r²SCAN gives a sheet of PbSe (two layers, parallel, Pb over a hollow) (remark: doubtful) an ionisation energy of 6.23 eV.